First-principles data

Formula	Space group	Method	Result
Au1 K5 O2 S1	P4/mmm	HSE03+SOC	Debye characteristic temperature from elastic data 222.4 K
Br2 Ce2 N1 S1	Pmc2₁	DFT-HSE06	theoretical band gap 1.97 eV
C13H15N2O5PS	P-1	r2SCAN+rVV10	EFG tensor eigenvalue Vzz for P -3.94 ×10²¹ V/m²; EFG asymmetry parameter η at the P site 0.59; EFG tensor eigenvalue Vzz for S 17.2 ×10²¹ V/m²; EFG asymmetry parameter η at the S site 0.07; size of the S NMR quadrupolar coupling CQ 28.9 MHz; highest NQR transition frequency for S 14.5 MHz
In(101) on MoSi-terminated Mo₅Si₃(110)	-	r2SCAN+rVV10	work of separation W_sep 2.46 J/m2; work of adhesion Wad (at most 2γ_metal) 1.03 J/m2; Young's contact angle 0 deg; separation between the metal and substrate slabs 2.14 Å